First-principles data

Compound; Symmetry; Method; Transverse speed of sound in a polycrystal [km/s]; Elastic Debye temperature [K]
monoclinic yttrium copper selenide (YCuSe2); P2/m; PBEsol; 2.288; 270.6